Simulation summary

Calculations on EuLiPSe4 [No. 40] with PBEsol+U yield a stiffness matrix element C11 of 61.6 GPa, a stiffness matrix element C12 of 18.6 GPa, a stiffness matrix element C13 of 19.3 GPa, a stiffness matrix element C22 of 53.2 GPa, a stiffness matrix element C23 of 17.0 GPa and a stiffness matrix element C33 of 35.0 GPa.
Calculations on Au6AgCu2 [No. 12] with r²SCAN yield a stiffness matrix element C46 of 0.7 GPa.